{"compound": "CIn2NY6", "space_group": "P4/mmm", "method": "r2SCAN meta-GGA", "cell volume (Z = 1) [Å³]": 230.2}
{"compound": "AgCsF2", "space_group": "I4/mcm", "method": "r2SCAN+rVV10", "cell volume (16 atoms) [Å³]": 334.6, "volume per atom [Å³]": 20.91}
{"compound": "Ir3O8Rh", "space_group": "Cmmm", "method": "GGA-PBE", "cell volume [Å³]": 259.4, "number of atoms in the cell": 24}
{"compound": "MgO3Zr", "space_group": "R-3", "method": "GGA-PBEsol", "cell volume (hexagonal axes, 30 atoms) [Å³]": 346.1, "volume per atom [Å³]": 11.54}
{"compound": "Ni15O48PdSr16", "space_group": "Cm", "method": "r2SCAN+U", "cell volume [Å³]": 1942, "number of atoms in the cell": 160}
{"compound": "HfPtSi", "space_group": "Pnma", "method": "BEEF-vdW", "cell volume (12 atoms) [Å³]": 195.4}
{"compound": "Cd2ZnS2Se", "space_group": "I-4m2", "method": "GGA-PBEsol", "cell volume (12 atoms) [Å³]": 286.2}
{"compound": "Ge3Ru8Si", "space_group": "Pm", "method": "GGA-PBEsol", "cell volume [Å³]": 160.9, "number of atoms in the cell": 12}
{"compound": "CNSc2", "space_group": "R-3m", "method": "GGA-PBE", "cell volume (hexagonal axes) [Å³]": 145.9, "number of atoms in the cell": 12}
{"compound": "D0a NbNi3", "method": "PET-MAD-S 1.6 (machine-learned potential)", "cell volume (Z = 2) [Å³]": 96.51}
{"compound": "GePt", "space_group": "P63/mmc", "method": "PBEsol+SOC", "cell volume [Å³]": 67.68, "number of atoms in the cell": 4, "volume per atom [Å³]": 16.92}
{"compound": "CsBiSe2", "space_group": "R-3m", "method": "r2SCAN meta-GGA", "cell volume (hexagonal axes, 12 atoms) [Å³]": 412.0}
{"compound": "TiNbGe2", "space_group": "Cmmm", "method": "GGA-PBEsol", "cell volume [Å³]": 128.2, "number of formula units Z": 2}
{"compound": "BiBrCaO2", "space_group": "Cmcm", "method": "HSE06 hybrid DFT", "cell volume [Å³]": 399.6, "number of formula units Z": 4}
{"compound": "Bi2S2Se", "space_group": "R-3m", "method": "rev-vdW-DF2", "cell volume (hexagonal axes, 15 atoms) [Å³]": 408.0}
{"compound": "HgSSeTe2Zn3", "space_group": "Cm", "method": "PET-OMat-S (machine-learned potential)", "cell volume [Å³]": 436.6, "number of atoms in the cell": 16}
{"compound": "Ba4BiFeO8", "space_group": "Cmmm", "method": "r2SCAN meta-GGA", "cell volume [Å³]": 459.5, "number of atoms in the cell": 28}
{"compound": "Sn3Ti5", "space_group": "P63/mcm", "method": "r2SCAN meta-GGA", "cell volume (Z = 2) [Å³]": 303.7}
{"compound": "hexagonal Na3Sb", "space_group": "P63/mmc", "method": "PBE0", "cell volume [Å³]": 233.2, "number of formula units Z": 2, "volume per atom [Å³]": 29.15}
{"compound": "H7Hf4O", "space_group": "P-43m", "method": "SevenNet-l3i5 (machine-learned potential)", "cell volume (12 atoms) [Å³]": 114.3}
{"compound": "Al2GaN5Sc2", "space_group": "C2/m", "method": "GGA-PBE", "cell volume [Å³]": 199.6, "number of formula units Z": 2}
{"compound": "TiPt3Si4", "space_group": "Pm", "method": "PET-MAD-S 1.6 (machine-learned potential)", "cell volume [Å³]": 121.7, "number of atoms in the cell": 8, "volume per atom [Å³]": 15.21}
{"compound": "BaSrScSbO6", "space_group": "Cm", "method": "GAM", "cell volume [Å³]": 278.9, "number of formula units Z": 2}
{"compound": "HfO8Si3", "space_group": "C2", "method": "GGA-PBEsol", "cell volume (Z = 2) [Å³]": 431.3, "volume per atom [Å³]": 17.97}